Within r²SCAN+U, PtTiO4 (Cmmm) (temperature: 300) is found to have a phonon thermal conductivity κph in the direction where it is highest, from the Boltzmann equation with r2SCAN+U at room temperature of 48.46 W m⁻¹ K⁻¹, an average κL at room temperature without isotope scattering (r2SCAN+U, phonon BTE) of 28.93 W m⁻¹ K⁻¹, a four-phonon contribution to the total scattering rate of heat-carrying phonons at room temperature (BTE, r2SCAN+U) of 6.3 %, a MFP above which phonons contribute half of κL at room temperature from the Boltzmann transport equation with r²SCAN+U of 55.4 nm, a κph,a (300 K, r2SCAN+U BTE) of 18.57 W m⁻¹ K⁻¹ and a lattice contribution to the thermal conductivity along b at room temperature (Peierls–Boltzmann equation, r2SCAN with a Hubbard U correction) of 19.09 W m⁻¹ K⁻¹.